Simulation summary

Zr$_4$CO [#10]; PBEsol; cell volume: 97.25 Å³; number of atoms in the cell: 6